Simulation summary

| Crystal | Symmetry | Functional | Result |
|---|---|---|---|
| CdP2O6 | No. 15 | r2SCAN | unit cell volume (Z = 8) 982.1 Å³; volume per atom 13.64 Å³ |
| brucite Mg(OH)2 | No. 164 | r2SCAN | unit cell volume (5 atoms) 40.05 Å³ |
| Ga2TeSe | P4mm | HSE06 | unit cell volume 95.46 Å³; number of formula units Z 1 |
| Ca3Bi2 | R-3 | PET-OMat-S (machine-learned potential) | unit cell volume (hexagonal axes, Z = 9) 1577 Å³ |
| TiVC | I41md | r²SCAN+SOC | unit cell volume 286.2 Å³; number of formula units Z 8; volume per atom 11.93 Å³ |
| ScRhAu2 | I4/mmm | r2SCAN | unit cell volume (Z = 2) 133.1 Å³ |
| NaLi3Sr2S4 | No. 8 | PBEsol | unit cell volume 420.9 Å³; number of atoms in the cell 20; volume per atom 21.04 Å³ |
| ThUCu2Ga6 | P4mm | PBE | unit cell volume 185.2 Å³; number of formula units Z 1 |
| Bi2In2SO5 | No. 1 | PBEsol | unit cell volume 162.6 Å³; number of atoms in the cell 10; volume per atom 16.26 Å³ |
| FePd6Au | No. 123 | r2SCAN | unit cell volume (Z = 1) 119.8 Å³ |
| Li2SrGeSe4 | No. 121 | PBEsol | unit cell volume 377.9 Å³; number of formula units Z 2; volume per atom 23.62 Å³ |
| LaScCu4 | No. 191 | PBEsol | unit cell volume 104.7 Å³; number of formula units Z 1 |
| InGa3Sb2As2 | No. 160 | r²SCAN+SOC | unit cell volume (hexagonal axes) 653.8 Å³; number of atoms in the cell 24 |
| HgSnAs2 | No. 122 | HSE06 | unit cell volume (Z = 4) 455.1 Å³ |
| Ba2Si2Te | I-42d | r2SCAN | unit cell volume 1598 Å³; number of atoms in the cell 40 |
| NiGa2 | No. 225 | r2SCAN | unit cell volume (Z = 4) 178.1 Å³; volume per atom 14.84 Å³ |
| stannite Cu2ZnGeSe4 | I-42m | PBEsol | unit cell volume 342.4 Å³; number of atoms in the cell 16; volume per atom 21.40 Å³ |
| UPO | No. 129 | PBEsol | unit cell volume (Z = 2) 84.93 Å³ |
| Cu3AsSe3 | No. 161 | SevenNet-l3i5+D3(BJ) (machine-learned potential) | unit cell volume (hexagonal axes) 787.2 Å³; number of formula units Z 6 |
| InP | P-6m2 | PET-OMAD-S (machine-learned potential) | unit cell volume 42.17 Å³; number of formula units Z 1 |
| HfV2CN2 | No. 107 | PBEsol | unit cell volume (12 atoms) 117.5 Å³; volume per atom 9.789 Å³ |
| CsNaPdH2 | No. 160 | N12 | unit cell volume (hexagonal axes) 391.2 Å³; number of atoms in the cell 15; volume per atom 26.08 Å³ |
| Ag6In | No. 148 | r2SCAN | unit cell volume (hexagonal axes, 21 atoms) 379.9 Å³ |
| Fr3UCl6 | No. 14 | r²SCAN+U | unit cell volume (20 atoms) 845.6 Å³ |
| CaYC4 | Cmmm | PET-OMat-S (machine-learned potential) | unit cell volume 176.1 Å³; number of atoms in the cell 12 |
| La2P | No. 141 | PBEsol | unit cell volume 387.2 Å³; number of formula units Z 4 |
| Cu2GeP2Cl2 | No. 42 | PBE | unit cell volume 593.3 Å³; number of formula units Z 4 |
| Rb2OsO2F4 | No. 12 | r²SCAN-L | unit cell volume 291.4 Å³; number of formula units Z 2 |
| Na2TlBi | Fm-3m | r²SCAN+rVV10 | unit cell volume 436.5 Å³; number of atoms in the cell 16 |
| PtCu2 | No. 164 | PBE | unit cell volume (3 atoms) 40.33 Å³; volume per atom 13.44 Å³ |
| YbNiIn2 | No. 63 | r2SCAN | unit cell volume 331.5 Å³; number of atoms in the cell 16; volume per atom 20.72 Å³ |
| Cu3AsS3Se | Cm | MACE-MPA-0 (machine-learned potential) | unit cell volume (16 atoms) 310.7 Å³ |